Calculated properties

triclinic Ag2 C1 La8 Ru1 [P1̄]; r²SCAN; minimum La–C interatomic distance 2.62 angstrom; minimum La–Ru interatomic distance 2.77 angstrom; minimum La–Ag interatomic distance 3.24 angstrom